Calculated properties

crystal & space group & method & result \\
\hline
YCoNi2Ga4 & R-3m & r2SCAN meta-GGA & field gradient Vzz (Ni) 0.26 ×10²¹ V/m²; field gradient's asymmetry (Ni) 0.52; quadrupole coupling size (Ni) 1.02 MHz; highest NQR line (Ni) 0.533 MHz \\
scandium tin oxide (Sc6Sn2O) & P-3m1, No. 164 & r2SCAN meta-GGA & field gradient Vzz (O) -0.94 ×10²¹ V/m²; field gradient's asymmetry (O) 0.00; quadrupole coupling size (O) 0.581 MHz; highest NQR line (O) 0.174 MHz \\
intermetallic CaY2Ag6 & P6/mmm, No. 191 & r2SCAN meta-GGA & field gradient Vzz (Ag) 9.99 ×10²¹ V/m²; field gradient's asymmetry (Ag) 0.63 \\
lithium barium uranium selenide (LiBaUSe3) & P21/m, No. 11 & r2SCAN+rVV10 & field gradient Vzz (Li) 0.04 ×10²¹ V/m²; field gradient's asymmetry (Li) 0.24; quadrupole coupling size (Li) 0.042 MHz; highest NQR line (Li) 0.021 MHz; field gradient Vzz (Ba) 2.36 ×10²¹ V/m²; field gradient's asymmetry (Ba) 0.54 \\
RbLa(NH2)4 & C2/c, No. 15 & r2SCAN meta-GGA & field gradient Vzz (Rb) 3.90 ×10²¹ V/m²; field gradient's asymmetry (Rb) 0.10; quadrupole coupling size (Rb) 12.6 MHz; highest NQR line (Rb) 6.30 MHz; field gradient Vzz (La) -4.10 ×10²¹ V/m²; field gradient's asymmetry (La) 0.99 \\
Li2Tl & Cmcm & r2SCAN meta-GGA & field gradient Vzz (Tl) -2.26 ×10²¹ V/m²; field gradient's asymmetry (Tl) 0.73 \\
intermetallic Fe2MoAl & P4/mmm, No. 123 & r2SCAN meta-GGA & field gradient Vzz (Fe) 0.80 ×10²¹ V/m²; field gradient's asymmetry (Fe) 0.69; field gradient Vzz (Mo) 3.35 ×10²¹ V/m²; field gradient's asymmetry (Mo) 0.30; quadrupole coupling size (Mo) 1.78 MHz; highest NQR line (Mo) 0.526 MHz \\
intermetallic Ti2RuGa3 & P63/mmc, No. 194 & r2SCAN meta-GGA & field gradient Vzz (Ti) 2.33 ×10²¹ V/m²; field gradient's asymmetry (Ti) 0.19; quadrupole coupling size (Ti) 13.9 MHz; highest NQR line (Ti) 2.97 MHz; field gradient Vzz (Ru) 3.18 ×10²¹ V/m²; field gradient's asymmetry (Ru) 0.20 \\
potassium cerium silver sulfide (KCeAgS3) & Cmcm, No. 63 & r2SCAN+rVV10 & field gradient Vzz (K) 0.29 ×10²¹ V/m²; field gradient's asymmetry (K) 0.35; quadrupole coupling size (K) 0.417 MHz; highest NQR line (K) 0.213 MHz; field gradient Vzz (Ag) -3.86 ×10²¹ V/m²; field gradient's asymmetry (Ag) 0.23 \\
intermetallic Y2Ir5InGa2 & P4/mbm, No. 127 & r2SCAN meta-GGA & field gradient Vzz (Y) -3.63 ×10²¹ V/m²; field gradient's asymmetry (Y) 0.05; field gradient Vzz (In) 1.07 ×10²¹ V/m²; field gradient's asymmetry (In) 0.00; quadrupole coupling size (In) 20.0 MHz; highest NQR line (In) 3.33 MHz \\
K2PdPo2 & Immm & r2SCAN+rVV10 & field gradient Vzz (K) 1.16 ×10²¹ V/m²; field gradient's asymmetry (K) 0.66; quadrupole coupling size (K) 1.69 MHz; highest NQR line (K) 0.906 MHz; field gradient Vzz (Po) -67.7 ×10²¹ V/m²; field gradient's asymmetry (Po) 0.17 \\
MoCrRuPt & Pmmm & r2SCAN meta-GGA & field gradient Vzz (Mo) 2.26 ×10²¹ V/m²; quadrupole coupling size (Mo) 1.20 MHz; field gradient Vzz (Cr) -0.80 ×10²¹ V/m²; field gradient's asymmetry (Cr) 0.52 \\
scandium gold antimonide (Sc3Au3Sb4) & I-43d, No. 220 & r2SCAN meta-GGA & field gradient Vzz (Sc) 0.71 ×10²¹ V/m²; field gradient's asymmetry (Sc) 0.00; quadrupole coupling size (Sc) 3.78 MHz; highest NQR line (Sc) 0.809 MHz; field gradient Vzz (Sb) -19.6 ×10²¹ V/m²; field gradient's asymmetry (Sb) 0.00 \\
yttrium nickel telluride (Y2NiTe) & R3m, No. 160 & r2SCAN+rVV10 & field gradient Vzz (Ni) 0.61 ×10²¹ V/m²; field gradient's asymmetry (Ni) 0.00; quadrupole coupling size (Ni) 2.37 MHz; highest NQR line (Ni) 1.19 MHz; field gradient Vzz (Te) 13.4 ×10²¹ V/m²; field gradient's asymmetry (Te) 0.00 \\
cesium sodium hafnium oxide (CsNaHfO3) & Cmcm, No. 63 & r2SCAN meta-GGA & field gradient Vzz (Cs) 15.1 ×10²¹ V/m²; field gradient's asymmetry (Cs) 0.09; quadrupole coupling size (Cs) 1.26 MHz; highest NQR line (Cs) 0.269 MHz; field gradient Vzz (Na) -0.47 ×10²¹ V/m²; field gradient's asymmetry (Na) 0.34 \\
cesium tantalum sulfide (CsTa4S8) & R-3m, No. 166 & r2SCAN+rVV10 & field gradient Vzz (Cs) -8.19 ×10²¹ V/m²; field gradient's asymmetry (Cs) 0.00; quadrupole coupling size (Cs) 0.679 MHz; highest NQR line (Cs) 0.146 MHz \\
intermetallic MgZr5Ir6 & Immm, No. 71 & r2SCAN meta-GGA & field gradient Vzz (Mg) -0.24 ×10²¹ V/m²; quadrupole coupling size (Mg) 1.14 MHz; highest NQR line (Mg) 0.341 MHz \\
lithium titanium oxide (Li6Ti2O7) & P-1, No. 2 & r2SCAN meta-GGA & field gradient Vzz (Ti) 2.23 ×10²¹ V/m²; field gradient's asymmetry (Ti) 0.93; quadrupole coupling size (Ti) 13.3 MHz; highest NQR line (Ti) 2.59 MHz \\
Ni3Se4O10Cl2 & C2/m, No. 12 & r2SCAN+U & field gradient Vzz (Se) -37.5 ×10²¹ V/m²; field gradient's asymmetry (Se) 0.45; field gradient Vzz (Cl) 1.69 ×10²¹ V/m²; field gradient's asymmetry (Cl) 0.49; quadrupole coupling size (Cl) 3.35 MHz; highest NQR line (Cl) 1.74 MHz \\
intermetallic Mg2In5Ga & Cmcm, No. 63 & r2SCAN meta-GGA & field gradient Vzz (Mg) 0.61 ×10²¹ V/m²; field gradient's asymmetry (Mg) 0.58; quadrupole coupling size (Mg) 2.95 MHz; highest NQR line (Mg) 0.837 MHz; field gradient Vzz (Ga) 4.70 ×10²¹ V/m²; field gradient's asymmetry (Ga) 0.58 \\
calcium vanadium nitride (Ca2VN3) & Cmc21, No. 36 & r2SCAN meta-GGA & field gradient Vzz (Ca) -1.09 ×10²¹ V/m²; field gradient's asymmetry (Ca) 0.41; quadrupole coupling size (Ca) 1.07 MHz; highest NQR line (Ca) 0.226 MHz; field gradient Vzz (V) 4.50 ×10²¹ V/m²; field gradient's asymmetry (V) 0.93 \\
barium lanthanum selenide (Ba2LaSe3) & P-3m1, No. 164 & r2SCAN+rVV10 & field gradient Vzz (Ba) -2.71 ×10²¹ V/m²; field gradient's asymmetry (Ba) 0.00; quadrupole coupling size (Ba) 15.5 MHz; highest NQR line (Ba) 7.75 MHz; field gradient Vzz (La) 2.48 ×10²¹ V/m²; field gradient's asymmetry (La) 0.00 \\
intermetallic RbPbBi & Imm2, No. 44 & r2SCAN+rVV10 & field gradient Vzz (Pb) -31.0 ×10²¹ V/m²; field gradient's asymmetry (Pb) 0.48; field gradient Vzz (Bi) 59.7 ×10²¹ V/m²; field gradient's asymmetry (Bi) 0.47; quadrupole coupling size (Bi) 609 MHz; highest NQR line (Bi) 99.7 MHz \\
orthorhombic perovskite NaFeF3 & - & r2SCAN+U & field gradient Vzz (Na) -0.81 ×10²¹ V/m²; field gradient's asymmetry (Na) 0.93; quadrupole coupling size (Na) 2.03 MHz; highest NQR line (Na) 1.15 MHz; field gradient Vzz (Fe) 17.8 ×10²¹ V/m²; field gradient's asymmetry (Fe) 0.10 \\
iron titanium fluoride (FeTiF6) & C2, No. 5 & r2SCAN+U & field gradient Vzz (Ti) -0.84 ×10²¹ V/m²; field gradient's asymmetry (Ti) 0.48; quadrupole coupling size (Ti) 4.99 MHz; highest NQR line (Ti) 1.04 MHz \\
Cu2CdSiS4 & Pmn21 & r2SCAN meta-GGA & field gradient Vzz (Si) 0.108 ×10²¹ V/m²; field gradient's asymmetry (Si) 0.82 \\
K2Cr2TiTe6 & C2/m & r2SCAN+rVV10 & field gradient Vzz (K) -1.56 ×10²¹ V/m²; field gradient's asymmetry (K) 0.10; quadrupole coupling size (K) 2.27 MHz; highest NQR line (K) 1.14 MHz; field gradient Vzz (Cr) -0.27 ×10²¹ V/m²; field gradient's asymmetry (Cr) 0.57 \\
potassium silver mercury chloride (KAgHg2Cl8) & P-1, No. 2 & r2SCAN+rVV10 & field gradient Vzz (K) -2.64 ×10²¹ V/m²; field gradient's asymmetry (K) 0.16; quadrupole coupling size (K) 3.84 MHz; highest NQR line (K) 1.93 MHz \\
SI2O6 & C2/c, No. 15 & r2SCAN+rVV10 & field gradient Vzz (S) 0.72 ×10²¹ V/m²; field gradient's asymmetry (S) 0.75; quadrupole coupling size (S) 1.20 MHz; highest NQR line (S) 0.657 MHz; field gradient Vzz (I) -190 ×10²¹ V/m²; field gradient's asymmetry (I) 0.16 \\
CuInZrSe3 & Cmcm & r2SCAN meta-GGA & field gradient Vzz (Cu) 0.82 ×10²¹ V/m²; field gradient's asymmetry (Cu) 0.27; quadrupole coupling size (Cu) 4.36 MHz; highest NQR line (Cu) 2.21 MHz; field gradient Vzz (In) 1.28 ×10²¹ V/m²; field gradient's asymmetry (In) 0.94 \\
Ac2NTeF & I-4m2, No. 119 & r2SCAN+rVV10 & field gradient Vzz (Te) 0.021 ×10²¹ V/m²; field gradient's asymmetry (Te) 0.00; field gradient Vzz (F) 1.64 ×10²¹ V/m²; field gradient's asymmetry (F) 0.00 \\
ZrZnGaAl & Pmmm & r2SCAN meta-GGA & field gradient Vzz (Zr) 0.98 ×10²¹ V/m²; field gradient's asymmetry (Zr) 0.15; quadrupole coupling size (Zr) 4.16 MHz; highest NQR line (Zr) 1.24 MHz; field gradient Vzz (Zn) 4.83 ×10²¹ V/m²; field gradient's asymmetry (Zn) 0.45 \\